DFT results

According to HSE06, tetragonal Sr2Zn2BiSbF2 (space group P4mm) has a mean electron effective mass of 0.17 m_e.